## wurtzite zinc telluride (space group P63mc)
bond-order (force field) results
unit cell volume: 109.6 Å³
number of atoms in the cell: 4

## hexagonal Ag3In3Zn (space group P63/mmc)
r2SCAN+D3(BJ)-ATM results
cell volume: 281.2 Å³
number of formula units Z: 2